IrSi₂ [Fm3̄m]
functional: r2SCAN, harmonic
high-to-low edge ratio of the lowest-lying vibrational band gap at the r2SCAN level (1 if no gap opens): 1.34
zero-point vibrational energy (ZPVE) from the r2SCAN meta-GGA: 43.8 meV atom⁻¹
vibrational entropy S_vib at 298 K (r2SCAN): 81.6 J/(mol K)

monoclinic double perovskite Sr₂ScNbO₆
functional: r2SCAN, harmonic
high-to-low edge ratio of the lowest-lying vibrational band gap at the r2SCAN level (1 if no gap opens): 1.08
zero-point vibrational energy (ZPVE) from the r2SCAN meta-GGA: 58.5 meV atom⁻¹
vibrational entropy S_vib at 298 K (r2SCAN): 222 J/(mol K)

Rb₂SiS₃ [C2/m], element: Si
functional: r2SCAN, harmonic
high-to-low edge ratio of the lowest-lying vibrational band gap at the r2SCAN level (1 if no gap opens): 1.15
zero-point vibrational energy (ZPVE) from the r2SCAN meta-GGA: 36.6 meV atom⁻¹
vibrational entropy S_vib at 298 K (r2SCAN): 220.8 J/(mol K)
average vibrational frequency of Si (r2SCAN): 387 cm⁻¹
mean force constant of Si (r2SCAN): 307 N/m
1D u_rms(Si) at 0 K (r2SCAN): 0.0532 Å

BaMg₅Ge₂ [Immm]
functional: r2SCAN, harmonic
high-to-low edge ratio of the lowest-lying vibrational band gap at the r2SCAN level (1 if no gap opens): 1.04
zero-point vibrational energy (ZPVE) from the r2SCAN meta-GGA: 31.0 meV atom⁻¹
vibrational entropy S_vib at 298 K (r2SCAN): 268.8 J/(mol K)

NbF4 [I4/mmm]
functional: harmonic phonons (r2SCAN+rVV10, with PBEsol+U's Born charges)
high-to-low edge ratio of the lowest-lying vibrational band gap at the r2SCAN level (1 if no gap opens): 1.5
zero-point vibrational energy (ZPVE) from the r2SCAN meta-GGA: 52.8 meV atom⁻¹
vibrational entropy S_vib at 298 K (r2SCAN): 129.5 J/(mol K)
C_v (r2SCAN, harmonic, T = 298 K): 103.0 J/(mol K)

TiInB [P6̄m2]
functional: r2SCAN, harmonic
high-to-low edge ratio of the lowest-lying vibrational band gap at the r2SCAN level (1 if no gap opens): 1.49
zero-point vibrational energy (ZPVE) from the r2SCAN meta-GGA: 61.2 meV atom⁻¹
vibrational entropy S_vib at 298 K (r2SCAN): 71.4 J/(mol K)

HfTaN [P3m1]
functional: r2SCAN, harmonic
high-to-low edge ratio of the lowest-lying vibrational band gap at the r2SCAN level (1 if no gap opens): 2.3
zero-point vibrational energy (ZPVE) from the r2SCAN meta-GGA: 50.7 meV atom⁻¹
vibrational entropy S_vib at 298 K (r2SCAN): 77.4 J/(mol K)

MgCdSi2As4 [I-4]
functional: r2SCAN+rVV10, harmonic
high-to-low edge ratio of the lowest-lying vibrational band gap at the r2SCAN level (1 if no gap opens): 1.18
zero-point vibrational energy (ZPVE) from the r2SCAN meta-GGA: 39.9 meV atom⁻¹
vibrational entropy S_vib at 298 K (r2SCAN): 244.8 J/(mol K)

Os₃P₃Te₂Se [P2₁/c], element: Te
functional: r2SCAN+rVV10, harmonic
high-to-low edge ratio of the lowest-lying vibrational band gap at the r2SCAN level (1 if no gap opens): 1.19
zero-point vibrational energy (ZPVE) from the r2SCAN meta-GGA: 44.8 meV atom⁻¹
vibrational entropy S_vib at 298 K (r2SCAN): 232.2 J/(mol K)
average vibrational frequency of Te (r2SCAN): 173 cm⁻¹
mean force constant of Te (r2SCAN): 247 N/m
1D u_rms(Te) at 0 K (r2SCAN): 0.0292 Å

HgRh₂S₄ [Fd3̄m]
functional: r2SCAN, harmonic
high-to-low edge ratio of the lowest-lying vibrational band gap at the r2SCAN level (1 if no gap opens): 1.07
zero-point vibrational energy (ZPVE) from the r2SCAN meta-GGA: 44.6 meV atom⁻¹
vibrational entropy S_vib at 298 K (r2SCAN): 189.7 J/(mol K)

ZnMn₂Se₄ [Fd3̄m]
functional: r2SCAN, harmonic
high-to-low edge ratio of the lowest-lying vibrational band gap at the r2SCAN level (1 if no gap opens): 1.06
zero-point vibrational energy (ZPVE) from the r2SCAN meta-GGA: 27.3 meV atom⁻¹
vibrational entropy S_vib at 298 K (r2SCAN): 256.2 J/(mol K)

La2CrN3 [Immm]
functional: r2SCAN+rVV10, harmonic
high-to-low edge ratio of the lowest-lying vibrational band gap at the r2SCAN level (1 if no gap opens): 1
zero-point vibrational energy (ZPVE) from the r2SCAN meta-GGA: 50.5 meV atom⁻¹
vibrational entropy S_vib at 298 K (r2SCAN): 144.6 J/(mol K)

CsRbBi2 [P212121]
functional: r2SCAN, harmonic
high-to-low edge ratio of the lowest-lying vibrational band gap at the r2SCAN level (1 if no gap opens): 1.15
zero-point vibrational energy (ZPVE) from the r2SCAN meta-GGA: 10.8 meV atom⁻¹
vibrational entropy S_vib at 298 K (r2SCAN): 240.4 J/(mol K)

ThSnN [P4/nmm]
functional: r2SCAN+rVV10, harmonic
high-to-low edge ratio of the lowest-lying vibrational band gap at the r2SCAN level (1 if no gap opens): 1.66
zero-point vibrational energy (ZPVE) from the r2SCAN meta-GGA: 41.3 meV atom⁻¹
vibrational entropy S_vib at 298 K (r2SCAN): 102.6 J/(mol K)

Ba3La(BO3)3 [R-3]
functional: r2SCAN, harmonic
high-to-low edge ratio of the lowest-lying vibrational band gap at the r2SCAN level (1 if no gap opens): 1.03
zero-point vibrational energy (ZPVE) from the r2SCAN meta-GGA: 80.5 meV atom⁻¹
vibrational entropy S_vib at 298 K (r2SCAN): 370 J/(mol K)

TiTaN [P3m1]
functional: r2SCAN, harmonic
high-to-low edge ratio of the lowest-lying vibrational band gap at the r2SCAN level (1 if no gap opens): 1.43
zero-point vibrational energy (ZPVE) from the r2SCAN meta-GGA: 60.5 meV atom⁻¹
vibrational entropy S_vib at 298 K (r2SCAN): 62.1 J/(mol K)

Pr2MgNiO6 [P21/c], element: Ni
functional: r2SCAN, harmonic
high-to-low edge ratio of the lowest-lying vibrational band gap at the r2SCAN level (1 if no gap opens): 1.09
zero-point vibrational energy (ZPVE) from the r2SCAN meta-GGA: 66.5 meV atom⁻¹
vibrational entropy S_vib at 298 K (r2SCAN): 189 J/(mol K)
average vibrational frequency of Ni (r2SCAN): 379 cm⁻¹
mean force constant of Ni (r2SCAN): 592 N/m
1D u_rms(Ni) at 0 K (r2SCAN): 0.0314 Å

half-Heusler NbCoSb [F-43m]
functional: r2SCAN, harmonic
high-to-low edge ratio of the lowest-lying vibrational band gap at the r2SCAN level (1 if no gap opens): 1
zero-point vibrational energy (ZPVE) from the r2SCAN meta-GGA: 28.1 meV atom⁻¹
vibrational entropy S_vib at 298 K (r2SCAN): 107.7 J/(mol K)

Sc2MoO6 [P321]
functional: r2SCAN, harmonic
high-to-low edge ratio of the lowest-lying vibrational band gap at the r2SCAN level (1 if no gap opens): 1.01
zero-point vibrational energy (ZPVE) from the r2SCAN meta-GGA: 70.0 meV atom⁻¹
vibrational entropy S_vib at 298 K (r2SCAN): 158.4 J/(mol K)

Zr2Ru5SiB2 [P4/mbm]
functional: r2SCAN, harmonic
high-to-low edge ratio of the lowest-lying vibrational band gap at the r2SCAN level (1 if no gap opens): 1.32
zero-point vibrational energy (ZPVE) from the r2SCAN meta-GGA: 48.8 meV atom⁻¹
vibrational entropy S_vib at 298 K (r2SCAN): 245 J/(mol K)

SrGe(BO3)2 [R-3]
functional: r2SCAN, harmonic
high-to-low edge ratio of the lowest-lying vibrational band gap at the r2SCAN level (1 if no gap opens): 1.09
zero-point vibrational energy (ZPVE) from the r2SCAN meta-GGA: 100.4 meV atom⁻¹
vibrational entropy S_vib at 298 K (r2SCAN): 147 J/(mol K)

Zr₆PtBi₂ [P6̄2m]
functional: r2SCAN, harmonic
high-to-low edge ratio of the lowest-lying vibrational band gap at the r2SCAN level (1 if no gap opens): 1.1
zero-point vibrational energy (ZPVE) from the r2SCAN meta-GGA: 25.1 meV atom⁻¹
vibrational entropy S_vib at 298 K (r2SCAN): 340.2 J/(mol K)

Ti2Be17 [R-3m]
functional: r2SCAN, harmonic
high-to-low edge ratio of the lowest-lying vibrational band gap at the r2SCAN level (1 if no gap opens): 1.26
zero-point vibrational energy (ZPVE) from the r2SCAN meta-GGA: 93.3 meV atom⁻¹
vibrational entropy S_vib at 298 K (r2SCAN): 190 J/(mol K)

Y₃ZrN₄ [C2/m]
functional: r2SCAN, harmonic
high-to-low edge ratio of the lowest-lying vibrational band gap at the r2SCAN level (1 if no gap opens): 1.08
zero-point vibrational energy (ZPVE) from the r2SCAN meta-GGA: 58.4 meV atom⁻¹
vibrational entropy S_vib at 298 K (r2SCAN): 159.2 J/(mol K)

Ti₄GeN₃ [P6₃/mmc], element: Ge
functional: r2SCAN, harmonic
high-to-low edge ratio of the lowest-lying vibrational band gap at the r2SCAN level (1 if no gap opens): 1.38
zero-point vibrational energy (ZPVE) from the r2SCAN meta-GGA: 65.6 meV atom⁻¹
vibrational entropy S_vib at 298 K (r2SCAN): 144.8 J/(mol K)
average vibrational frequency of Ge (r2SCAN): 154 cm⁻¹
mean force constant of Ge (r2SCAN): 119 N/m
1D u_rms(Ge) at 0 K (r2SCAN): 0.0419 Å

K4ThO4 [P-1]
functional: r2SCAN, harmonic
high-to-low edge ratio of the lowest-lying vibrational band gap at the r2SCAN level (1 if no gap opens): 1.36
zero-point vibrational energy (ZPVE) from the r2SCAN meta-GGA: 36.8 meV atom⁻¹
vibrational entropy S_vib at 298 K (r2SCAN): 300.6 J/(mol K)

Ag₂CrF₈ [P1̄]
functional: harmonic phonons (r2SCAN, with PBEsol+U's Born charges)
high-to-low edge ratio of the lowest-lying vibrational band gap at the r2SCAN level (1 if no gap opens): 1.05
zero-point vibrational energy (ZPVE) from the r2SCAN meta-GGA: 50.2 meV atom⁻¹
vibrational entropy S_vib at 298 K (r2SCAN): 305 J/(mol K)
C_v (r2SCAN, harmonic, T = 298 K): 231 J/(mol K)

antifluorite Rh₂As
functional: r2SCAN, harmonic
high-to-low edge ratio of the lowest-lying vibrational band gap at the r2SCAN level (1 if no gap opens): 1.08
zero-point vibrational energy (ZPVE) from the r2SCAN meta-GGA: 34.0 meV atom⁻¹
vibrational entropy S_vib at 298 K (r2SCAN): 91.8 J/(mol K)

ScTi2N3 [Immm]
functional: r2SCAN, harmonic
high-to-low edge ratio of the lowest-lying vibrational band gap at the r2SCAN level (1 if no gap opens): 1.07
zero-point vibrational energy (ZPVE) from the r2SCAN meta-GGA: 73.1 meV atom⁻¹
vibrational entropy S_vib at 298 K (r2SCAN): 88.8 J/(mol K)

CuBeAlSi₂S₇ [P3₁]
functional: r2SCAN, harmonic
high-to-low edge ratio of the lowest-lying vibrational band gap at the r2SCAN level (1 if no gap opens): 1.02
zero-point vibrational energy (ZPVE) from the r2SCAN meta-GGA: 55.4 meV atom⁻¹
vibrational entropy S_vib at 298 K (r2SCAN): 280 J/(mol K)

alpha-ZrSi
functional: r2SCAN, harmonic
high-to-low edge ratio of the lowest-lying vibrational band gap at the r2SCAN level (1 if no gap opens): 1.34
zero-point vibrational energy (ZPVE) from the r2SCAN meta-GGA: 47.0 meV atom⁻¹
vibrational entropy S_vib at 298 K (r2SCAN): 47.2 J/(mol K)

CsHf₂N₃ [P3̄m1]
functional: r2SCAN, harmonic
high-to-low edge ratio of the lowest-lying vibrational band gap at the r2SCAN level (1 if no gap opens): 1
zero-point vibrational energy (ZPVE) from the r2SCAN meta-GGA: 57.0 meV atom⁻¹
vibrational entropy S_vib at 298 K (r2SCAN): 148.2 J/(mol K)